Calculated properties

DFT-PBE run on SrBaTi2O6 [P4/mmm] finished: cell volume = 126.7 Å³, number of atoms in the cell = 10, volume per atom = 12.67 Å³
r²SCAN+rVV10 run on CsAcSeS [R3m, rhombohedral] finished: volume of the conventional unit cell (hexagonal axes) = 436.7 Å³, number of atoms in the cell = 12
PET-OMat-S (machine-learned potential) run on ordered Cd0.5Hg0.5Se [P3m1, trigonal] finished: conventional cell volume = 121.5 Å³, number of atoms in the cell = 4, volume per atom = 30.38 Å³
r²SCAN-L run on skutterudite rhodium triantimonide finished: cell volume = 822.7 Å³, number of atoms in the cell = 32
r²SCAN+rVV10 run on sinhalite (MgAlBO4) finished: conventional cell volume (28 atoms) = 240.5 Å³
DFT-PBEsol run on LaLu5IrTe2 [Amm2, orthorhombic] finished: cell volume = 452.2 Å³, number of atoms in the cell = 18
r²SCAN+rVV10 run on Ac4Te5S [P21/m] finished: conventional cell volume = 713.2 Å³, number of formula units Z = 2
PET-OMat-S (machine-learned potential) run on rutile vanadium dioxide [P42/mnm, tetragonal] (remark: doubtful: it relaxed to a cell whose proportions differ from the given one's by over 8%) finished: cell volume V (6 atoms) = 61.83 Å³, volume per atom = 10.31 Å³